At the r²SCAN+rVV10 level, Pnma LaYO3(100) deposited on Fm-3m Ni(110) (remark: an idealized interface; this method failed its lab check) shows a relaxed-ion A/C of the interface of 0.3 m²/F and an EOT increase with ions allowed to relax of 0.1 Å. According to r²SCAN+rVV10, Pnma YScO3(100) deposited on Fm-3m Ir(100) (remark: an idealized interface; this method failed its lab check) has a relaxed-ion A/C of the interface of 0.2 m²/F and an EOT increase with ions allowed to relax of 0.1 Å. According to r²SCAN+rVV10, P21/c HfO2(11-1) on Im-3m Ta(100) (remark: an idealized interface; this method failed its lab check) has a relaxed-ion A/C of the interface of -0.5 m²/F and an EOT increase with ions allowed to relax of -0.2 Å. According to r²SCAN+rVV10, Pnma CaZrO3(010) deposited on P4/mmm TiAl(110) (remark: it rests on a soft mode; an idealized interface; this method failed its lab check) has a relaxed-ion A/C of the interface of 0.8 m²/F and an EOT increase with ions allowed to relax of 0.3 Å. At the r²SCAN+rVV10 level, C2/c Nb2O5(100) on P-6m2 WN(0001) (remark: it rests on a soft mode; an idealized interface; this method failed its lab check) shows a relaxed-ion A/C of the interface of 0.1 m²/F and an EOT increase with ions allowed to relax of 0.0 Å.